Nb2VMn5B2 (space group P4/mbm) was studied in r²SCAN, where its ρλ figure of merit along the worst transport axis equals 31.3 ×10⁻¹⁶ Ω m² and its transport spin polarisation equals 13 %.

Sn3VLa (space group P6_3/mmc) was studied in r²SCAN, where its ρλ figure of merit along the worst transport axis equals 467 ×10⁻¹⁶ Ω m².

Within r²SCAN, BiIn3Pd4Sr2 (space group P-4m2) is found to have a ρλ figure of merit along the worst transport axis of 48.6 ×10⁻¹⁶ Ω m².

GaNb4Ge (space group P4/mcc) was studied in r²SCAN, where its ρλ figure of merit along the worst transport axis equals 22.4 ×10⁻¹⁶ Ω m².

La5Ge5Si2 (space group C2/m) was studied in r²SCAN, where its ρλ figure of merit along the worst transport axis equals 48.9 ×10⁻¹⁶ Ω m².

ordered Ta0.75Nb0.25Mo2 (space group Immm) was studied in r²SCAN, where its ρλ figure of merit along the worst transport axis equals 10.5 ×10⁻¹⁶ Ω m².

Within r²SCAN, Sc3Pd2Zn3 (space group P-62m) is found to have a ρλ figure of merit along the worst transport axis of 21.4 ×10⁻¹⁶ Ω m².

Within r²SCAN, PtIrW (space group Imm2) is found to have a ρλ figure of merit along the worst transport axis of 26.0 ×10⁻¹⁶ Ω m².

Within r²SCAN, Ru4Hf3Sb (space group R-3m) is found to have a ρλ figure of merit along the worst transport axis of 33.6 ×10⁻¹⁶ Ω m² and a transport spin polarisation of 70 %.

Within r²SCAN, Ag4Y3La (space group P4/mmm) is found to have a ρλ figure of merit along the worst transport axis of 18.5 ×10⁻¹⁶ Ω m² and a transport spin polarisation of -2 %.

V2PtN (space group R-3m) was studied in r²SCAN, where its ρλ figure of merit along the worst transport axis equals 23.9 ×10⁻¹⁶ Ω m².

NiCrSrAs2 (space group I-4m2) was studied in r²SCAN, where its ρλ figure of merit along the worst transport axis equals 36.3 ×10⁻¹⁶ Ω m² and its transport spin polarisation equals 100 %.

Within r²SCAN, Sr2GaAsN (space group P21/m) is found to have a ρλ figure of merit along the worst transport axis of 149 ×10⁻¹⁶ Ω m² and a transport spin polarisation of -11 %.

Sn2La5Sb (space group I4/mcm) was studied in r²SCAN, where its ρλ figure of merit along the worst transport axis equals 61.5 ×10⁻¹⁶ Ω m² and its transport spin polarisation equals 41 %.

SnZr2N (space group P6_3/mmc) was studied in r²SCAN, where its ρλ figure of merit along the worst transport axis equals 32.5 ×10⁻¹⁶ Ω m².

Within r²SCAN, Au12Ag3Sc (space group P4/mmm) is found to have a ρλ figure of merit along the worst transport axis of 15.2 ×10⁻¹⁶ Ω m².

Within r²SCAN, Ba3Rh2Sn4 (space group C2/m) is found to have a ρλ figure of merit along the worst transport axis of 55.7 ×10⁻¹⁶ Ω m².

Within r²SCAN, La2Ni4GaGe3 (space group P-4m2) is found to have a ρλ figure of merit along the worst transport axis of 26.9 ×10⁻¹⁶ Ω m².

Within r²SCAN+rVV10, Ba2RhIrGe2 (space group P-4m2) is found to have a ρλ figure of merit along the worst transport axis of 63.3 ×10⁻¹⁶ Ω m² and a transport spin polarisation of -13 %.

Within r²SCAN, Hf5C4O (space group C2/m) is found to have a ρλ figure of merit along the worst transport axis of 19.7 ×10⁻¹⁶ Ω m².

Ga3InCa3 (space group C2/m) was studied in r²SCAN, where its ρλ figure of merit along the worst transport axis equals 38.8 ×10⁻¹⁶ Ω m².

Zn4PdZr (space group P6/mmm) was studied in r²SCAN, where its ρλ figure of merit along the worst transport axis equals 19.2 ×10⁻¹⁶ Ω m².

Al4NiLa (space group Pmma) was studied in r²SCAN, where its ρλ figure of merit along the worst transport axis equals 22.5 ×10⁻¹⁶ Ω m².

Within r²SCAN, Au9Pd2Ca3 (space group Immm) is found to have a ρλ figure of merit along the worst transport axis of 27.3 ×10⁻¹⁶ Ω m².

RhFe3 (space group Immm) was studied in r²SCAN, where its ρλ figure of merit along the worst transport axis equals 12.0 ×10⁻¹⁶ Ω m² and its transport spin polarisation equals 60 %.

Within r²SCAN, VCoRu2 (space group P4/mmm) is found to have a ρλ figure of merit along the worst transport axis of 7.72 ×10⁻¹⁶ Ω m².

Within r²SCAN+rVV10, Y4Sb3Se (space group Cmmm) is found to have a ρλ figure of merit along the worst transport axis of 29.3 ×10⁻¹⁶ Ω m².

Within r²SCAN, Chevrel phase Mo6CdS8 is found to have a ρλ figure of merit along the worst transport axis of 34.5 ×10⁻¹⁶ Ω m².

In2Se (space group P-3m1) was studied in r²SCAN+rVV10, where its ρλ figure of merit along the worst transport axis equals 21.7 ×10⁻¹⁶ Ω m².

Within r²SCAN, Ir8MgSr3 (space group R3m) is found to have a ρλ figure of merit along the worst transport axis of 22.8 ×10⁻¹⁶ Ω m².

In3Rh7 (space group C2/m) was studied in r²SCAN, where its ρλ figure of merit along the worst transport axis equals 18.2 ×10⁻¹⁶ Ω m².

PdRhTiGe (space group I-4m2) was studied in r²SCAN, where its ρλ figure of merit along the worst transport axis equals 20.9 ×10⁻¹⁶ Ω m².